First-principles data

Compound; Space group; Case; Functional; Remark; Result
KNdS2; R-3m, #166; -; r²SCAN+rVV10; -; "B/G 1.56; compressional wave velocity 4.74 km/s; transverse speed of sound 2.78 km/s; mean sound speed 3.09 km/s; Debye temperature 305 K; minimum lattice thermal conductivity 0.63 W/(m K)"
Ta2Ni3Al; P63/mmc; (10-10) surface, 12.6 Å film; DFT (PBEsol); -; work function φ 4.41 eV
ZnAl2O4 spinel; Fd-3m; Rh substituting for Zn, 1 in 8; hybrid DFT (HSE06); -; "calculated largest E_g near the Fermi energy 3.950 eV; calculated ε(lowest unoccupied) − ε(highest occupied) 3.950 eV; total spin moment per cell 3 Bohr magnetons; max. atomic spin moment m_s 2.296 Bohr magnetons"
Pr4O4(AsO4)Br; P42/m; -; DFT (r2SCAN); -; ΔH_f -3.09 eV per atom
KAg2(SeO3)2; P-1; -; DFT (r2SCAN); -; "electric field gradient V_zz at Se -34.7 ×10²¹ V/m²; asymmetry parameter of the electric field gradient at Se 0.13"
Nb3W2; I4/mmm, #139; -; DFT (PBEsol); -; "N(E) within ~0.2 eV of E_F 0.784 states/eV per atom; Hill-averaged shear modulus G_H 71.13 GPa; Hill-averaged Young's modulus 193.7 GPa; C11 376.3 GPa; C12 159.3 GPa; C13 164.9 GPa"
AcO(NO3); Pmmn, #59; -; DFT (r2SCAN); -; "nearest-neighbour bond length d(N–O) 1.23 Å; nearest-neighbour bond length d(Ac–O) 2.49 Å"
BeZnSn2As4; I-4, #82; Co_Sn; r²SCAN, against HSE06's band edges; -; "acceptor level position above E_v 0.23 eV; deepest defect level measured from the nearest band edge 0.57 eV"
NiUS3; Pnma, #62; -; DFT (r2SCAN); -; net spin moment 0.40 μ_B/atom
YSc2HfS6; R3, #146; -; DFT (r2SCAN); -; "electric field gradient V_zz at Y 0.58 ×10²¹ V/m²; asymmetry parameter of the electric field gradient at Y 0.00; electric field gradient V_zz at Hf -5.13 ×10²¹ V/m²; asymmetry parameter of the electric field gradient at Hf 0.00; magnitude of e²qQ/h at the Hf site 418 MHz; highest Hf NQR frequency 89.6 MHz"
La2ZnRhO6(11-3); P2_1/c, #14; -; DFT (r2SCAN); -; γ_surf 1.25 J/m²
RbAuBr4; P2_1/c, #14; -; r²SCAN+rVV10; -; stiffness matrix element C46 -2.4 GPa
SrSnS2(010); P2_1/m, #11; 10.4 Å thick film; HISS; -; surface ionization potential 4.22 eV
Ag2Mn2Fe(PO4)3; C2; -; r²SCAN+U; -; "B/G 2.82; compressional wave velocity 6.14 km/s; transverse speed of sound 3.01 km/s; mean sound speed 3.38 km/s; Debye temperature 446 K; minimum lattice thermal conductivity 1.3 W/(m K)"
LaTi2Rh2; I4/mmm; -; DFT (r2SCAN); -; ΔH_f -0.69 eV per atom
K2ZrCl4Br2; I4/m, #87; -; HSE06+BSE; -; "exciton binding energy (lowest direct state) 1.961 eV; first bright exciton energy E_X 2.833 eV; refractive index n at 589 nm with electron-hole interaction 1.927"
TaNb2Te6; C2/m, #12; -; r²SCAN+rVV10; -; "average Bader volume of Ta 15.6 Å³; average Bader volume of Nb 15.7 Å³; average Bader volume of Te 33.0 Å³"
KPF6; R-3, #148; free holes; r²SCAN + SOC; The holes are so heavy that they may hop rather than move in bands, which the calculation assumes; "Seebeck coefficient S at T = 900 K and doping concentration 1e+18 cm⁻³ 882 μV K⁻¹; Seebeck coefficient S at T = 900 K and doping concentration 1e+19 cm⁻³ 683 μV K⁻¹; Seebeck coefficient S at T = 900 K and doping concentration 1e+20 cm⁻³ 485 μV K⁻¹; Seebeck coefficient S at T = 900 K and doping concentration 1e+21 cm⁻³ 288 μV K⁻¹"
Ca4Au3Si; Pmm2, #25; -; DFT (r2SCAN); -; density of electronic states at ε_F 0.53 per eV per atom
Na2P; P-6m2; -; DFT (r2SCAN); the magnetic order is undecided; net spin moment 0.11 μ_B/atom
Ca3SbTe; Cmce; -; r²SCAN + SOC; -; r2SCAN+SOC band gap 0.33 eV
hexagonal beta-CuSCN; -; Si_N; hybrid DFT (HSE06); -; "(+1/0) CTL above the VBM 0.52 eV; (+1/0) CTL below the CBM 2.68 eV; (0/−1) CTL above the VBM 1.64 eV; (0/−1) CTL below the CBM 1.55 eV"
PdAu2Bi6; P2_1/c, #14; -; r²SCAN+rVV10; -; "electric field gradient V_zz at Pd 2.62 ×10²¹ V/m²; magnitude of e²qQ/h at the Pd site 41.8 MHz; highest Pd NQR frequency 12.4 MHz"
Y2CuSn2; C2/m, #12; -; DFT (r2SCAN); -; "stiffness matrix element C11 137 GPa; stiffness matrix element C12 51.6 GPa; stiffness matrix element C13 30.5 GPa; stiffness matrix element C22 124 GPa; stiffness matrix element C23 66.2 GPa; stiffness matrix element C33 140 GPa"